## WSe3 in #221
rSCAN results
cell volume V (4 atoms): 117.9 Å³

## Ga2Sc3YN6 in #10
GGA-PBEsol results
cell volume V: 134.9 Å³
number of formula units Z: 1
volume per atom: 11.24 Å³

## Bi2SnIn5 in #55
r2SCAN+rVV10 results
cell volume V: 442.9 Å³
number of atoms in the cell: 16

## GaNbO4 in P2/c
HSE results
cell volume V: 126.8 Å³
number of formula units Z: 2
volume per atom: 10.57 Å³

## Nb2NaKO6 in #38
GGA-PBEsol results
cell volume V (20 atoms): 251.6 Å³

## In2HgS4 in #121
r²SCAN results
cell volume V (Z = 2): 363.0 Å³
volume per atom: 25.93 Å³

## Nb4P3N in #194
r2SCAN+rVV10 results
cell volume V (16 atoms): 234.4 Å³

## Ge3SeS2 in Pnma
r2SCAN+rVV10 results
cell volume V (24 atoms): 526.8 Å³
volume per atom: 21.95 Å³

## Ni5In2Sn in I4/mmm
GGA-PBEsol results
cell volume V (Z = 2): 220.6 Å³
volume per atom: 13.79 Å³

## Tl2MgCaBrCl5 in #1
GGA-PBEsol results
cell volume V (10 atoms): 266.2 Å³

## PbIn3AuNa in #63
r²SCAN results
cell volume V (24 atoms): 615.1 Å³

## InBi3Se3Te3 in #160
PET-OMat-S+D3(BJ) (machine-learned potential) results
cell volume V (hexagonal axes): 901.4 Å³
number of formula units Z: 3

## ZrTbF7 in #11
GGA-PBE results
cell volume V: 291.6 Å³
number of formula units Z: 2
volume per atom: 16.20 Å³

## CdZnCu2Pt4Sc8 in #10
r²SCAN results
cell volume V: 287.5 Å³
number of formula units Z: 1
volume per atom: 17.97 Å³

## YLa4Te7 in #12
r2SCAN+rVV10 results
cell volume V: 851.0 Å³
number of formula units Z: 2

## Y3Rh in Pnma
GGA-PBEsol results
cell volume V: 414.7 Å³
number of formula units Z: 4

## TaGeC2 in #160
GGA-PBEsol results
cell volume V (hexagonal axes, 12 atoms): 156.9 Å³

## Sr2ScO3Cl in P4/nmm
r2SCAN+rVV10 results
cell volume V: 231.8 Å³
number of formula units Z: 2

## InFeZnO4 in #160
r2SCAN+U+rVV10 results
cell volume V (hexagonal axes, Z = 3): 247.2 Å³

## ZnAlAg2Pd4 in #123
GGA-PBEsol results
cell volume V: 117.3 Å³
number of formula units Z: 1

## Rh2MoMg in #123
r²SCAN results
cell volume V: 58.69 Å³
number of atoms in the cell: 4

## AlCr in #221
rSCAN results
remark: not the ground state
cell volume V: 27.90 Å³
number of atoms in the cell: 2

## AuPt2CaO6 in #65
r²SCAN results
cell volume V: 246.4 Å³
number of formula units Z: 2
volume per atom: 12.32 Å³

## Pt5RhMo2 in #38
r²SCAN results
cell volume V: 240.8 Å³
number of formula units Z: 2

## GeV2O7 in #205
r2SCAN+rVV10 results
cell volume V: 574.8 Å³
number of atoms in the cell: 40

## Pb2PdI6 in P21/c
r2SCAN+rVV10 results
cell volume V (18 atoms): 645.5 Å³

## Cd6Ba5 in #187
GGA-PBEsol results
cell volume V: 375.8 Å³
number of atoms in the cell: 11
volume per atom: 34.17 Å³

## Au2Cs3I in #71
rev-vdW-DF2 results
cell volume V: 630.1 Å³
number of atoms in the cell: 12

## Cu2O in Pn-3m
rSCAN results
cell volume V: 76.99 Å³
number of atoms in the cell: 6

## V6IrGe in Pm-3
r²SCAN results
cell volume V (Z = 1): 107.0 Å³

## AuPt in #194
r²SCAN results
cell volume V: 65.36 Å³
number of atoms in the cell: 4
volume per atom: 16.34 Å³

## CsSbSe2 in #14
r2SCAN+rVV10 results
cell volume V (Z = 4): 562.7 Å³